{"compound": "LaNiRhGa2", "space_group": "P4/nmm", "method": "r²SCAN", "energy above hull [meV/atom]": 42, "cohesive energy [eV/atom]": 4.64, "states at Fermi level [per eV per atom]": 0.64, "unenhanced Sommerfeld coefficient [mJ/(mol K²)]": 7.60, "density [g/cm³]": 8.03}
{"compound": "BaCu2Sn intermetallic", "space_group": "P6_3/mmc, #194", "method": "r²SCAN", "energy above hull [meV/atom]": 138, "cohesive energy [eV/atom]": 3.56, "states at Fermi level [per eV per atom]": 0.36, "unenhanced Sommerfeld coefficient [mJ/(mol K²)]": 3.36, "density [g/cm³]": 6.40, "formation energy with spin-orbit coupling [eV/atom]": -0.285}
{"compound": "NaB3N", "space_group": "P-3m1, #164", "method": "r²SCAN, harmonic", "ratio of the lowest phonon gap's upper edge to its lower (1 if there is no gap) by r2SCAN": 1.16, "zero-point energy by r2SCAN [meV per atom]": 113.9, "vibrational entropy at 298 K by r2SCAN [J/(mol K)]": 52.5}
{"compound": "Ti4NiAl7 intermetallic", "space_group": "Immm, #71", "system": "(001) facet, 12.0 Å slab", "method": "PBEsol+DMFT", "electronic heat capacity coefficient γ [mJ/(mol K²)]": 30.86}